First-principles data

1. Y<sub>3</sub>InS (space group Cmcm, no. 63): r2SCAN+rVV10 stiffness matrix element C<sub>44</sub> 35.7 GPa, stiffness matrix element C<sub>55</sub> 44.8 GPa, stiffness matrix element C<sub>66</sub> 65.5 GPa
2. CdZnSe2 (space group I-42d): r2SCAN+rVV10 energy offset between the first and second valence bands 0.00 eV
3. TiNb2CN2 (space group P3m1): BEEF-vdW net spin moment 0.10 μB/atom
4. EuAgScS<sub>3</sub> (space group C2/m, no. 12): HSE06 theoretical min. direct gap 0.81 eV
5. CdIn2SiO6 (space group R-3): r²SCAN (remark: without LO-TO splitting) highest-frequency Γ mode without LO–TO splitting 737 1/cm
6. ZnGaAlGeN<sub>4</sub> (space group I-4, no. 82), (110) surface plane: r²SCAN surface energy γ 2.13 J/m²
7. Sc4RhCu2In (space group R-3m), +4.5% shear strain between [0001] and [1-100]: PBEsol density of states N(E) averaged over approximately E<sub>F</sub> ± 0.2 eV 0.666 states/eV per atom, strain-induced change in total energy 4.123 meV/atom, σ<sub>shear</sub> 1.669 GPa
8. La<sub>4</sub>AsSe<sub>3</sub> (space group Pm-3m, no. 221): r2SCAN+rVV10 wavelength at the reflectance minimum 660 nm, reflectance at the dip minimum 11 %
9. KCrW<sub>2</sub>O<sub>8</sub> (space group P-3m1, no. 164): r2SCAN+U convex hull distance ΔE<sub>hull</sub> 35 meV/atom, calculated density 4.99 g/cm^3
10. ZrTeS<sub>2</sub> (space group P2<sub>1</sub>/m, no. 11): r2SCAN+rVV10 compression modulus 40 GPa
11. LaMnSi (space group P4/nmm), on the lattice of LaMnGe: PBEsol+DMFT maximum dynamically screened moment of a d shell in the paramagnetic state 1.913 μ_B, maximum equal-time d-shell moment 2.618 μ_B, ratio of the quasiparticle effective mass to the band mass 3.188
12. AgPdTeO6 (space group P-31c): r²SCAN slope of ln(magnetic moment) vs. ln(volume) -0.02, bulk modulus 106 GPa
13. Cs6MgTl6Sn6 (space group R-3): HSE06 theoretical band-gap energy 0.95 eV
14. ZrPd<sub>2</sub>Pt<sub>5</sub> (space group Fmmm, no. 69): r²SCAN Drude plasma frequency 3.99 eV, Fermi-surface rms average of v<sub>F</sub> 3.35 ×10⁵ m/s, bulk resistivity × electron mean free path 11.6 ×10⁻¹⁶ Ω m², lowest free-carrier plasma energy 3.68 eV, maximum plasma frequency 4.45 eV, resistivity–mean free path product along the best axis 9.70 ×10⁻¹⁶ Ω m²
15. Si–O–N glass (38.9 at.% Si, 27.5 at.% O and 33.6 at.% N): r2SCAN+rVV10 (remark: a learned potential made the glass) phonon heat capacity C<sub>v</sub>(100 K) in the harmonic approximation 0.192 J/g·K, phonon heat capacity C<sub>v</sub>(150 K) in the harmonic approximation 0.344 J/g·K, phonon heat capacity C<sub>v</sub>(200 K) in the harmonic approximation 0.481 J/g·K, phonon heat capacity C<sub>v</sub>(250 K) in the harmonic approximation 0.601 J/g·K, phonon heat capacity C<sub>v</sub>(300 K) in the harmonic approximation 0.703 J/g·K, phonon heat capacity C<sub>v</sub>(400 K) in the harmonic approximation 0.858 J/g·K
16. BaSrTi2O6 (space group I4mm), Ti vacancy: HSE06 (remark: By its imaginary polar vibration the perfect crystal would distort at 0 K, and these numbers are for the undistorted form) (2+/+) defect level above the top of the valence band 0.61 eV, (2+/+) defect level below the bottom of the conduction band 2.77 eV, (+/0) defect level above the top of the valence band 0.95 eV, (+/0) defect level below the bottom of the conduction band 2.44 eV, (0/4-) defect level above the top of the valence band 1.12 eV, (0/4-) defect level below the bottom of the conduction band 2.27 eV
17. V<sub>5</sub>Ge<sub>3</sub> (space group I4/mcm, no. 140): r²SCAN (remark: metallic, and in good metals electrons carry most of the heat) K/G 1.26, P-wave velocity V<sub>P</sub> 6.45 km/s, shear-wave speed c<sub>s</sub> 4.00 km/s, average sound speed v<sub>avg</sub> 4.41 km/s, Debye temperature 547 K, κ<sub>L</sub>,min 1.4 W/m-K
18. V<sub>7</sub>S<sub>8</sub> (space group P-1, no. 2), absolute temperature 600 K: r²SCAN κ<sub>L</sub> 4.3 W/m-K, isotope-pure lattice thermal conductivity (LTC) 4.3 W/m-K, κ<sub>ph</sub> with boundary scattering for 100 nm grains 3.2 W/m-K, phonon thermal diffusivity D<sub>ph</sub> 1.7 mm²/s, C<sub>V</sub> 2.47 MJ/(m³ K), heat-capacity-weighted anharmonic linewidth (% of frequency) 1.9
19. ScInS<sub>3</sub> (space group Cmc2<sub>1</sub>, no. 36): r2SCAN+rVV10 mean force-constant self-term for Sc 124 N/m, mean force-constant self-term for In 168 N/m, mean force-constant self-term for S 125 N/m
20. Mg2SSe (space group P3m1): PBEsol E<sub>form</sub> -1.31 eV atom⁻¹
21. K2Th2PuTe6 (space group C2/m): r2SCAN+rVV10 K 3p orbital occupancy per atom 6.0, occupied K 3p band center relative to the Fermi level -15.29 eV, Th 6d orbital occupancy per atom 2.4, Th 5f orbital occupancy per atom 0.6, occupied Th 5f band center relative to the Fermi level -2.62 eV, Pu 6d orbital occupancy per atom 1.8
22. HfTaNb<sub>2</sub>S<sub>8</sub> (space group C2/m, no. 12), isolated sheet, 2L: r2SCAN+D3(BJ) energy of cleavage 0.46 J/m²
23. ScAgSSe (space group R3m, no. 160): PBEsol electron effective mass 0.67 m_e
24. Na<sub>2</sub>LiCuTe<sub>2</sub> (space group Ibam, no. 72): r²SCAN effective hole mass along the crystallographic c axis 0.65 m_e, effective mass of holes in the a direction 0.69 m_e, m<sub>h</sub>* along b 2.0 m_e